Simulation summary

a switching path (energies and Berry phases in r2SCAN+rVV10) predicts that Nb₁₀O₂₃I₄ (Cmm2, No. 35) has an ideal switching field of 3.3 MV/cm.
a switching path (energies and Berry phases in r2SCAN) gives BiLiSiO₅ (Cc, No. 9) an ideal switching field of 10.5 MV/cm.
a switching path (energies and Berry phases in r2SCAN+D4) gives MoO3·H2O (Cmc21) an ideal switching field of 8.8 MV/cm.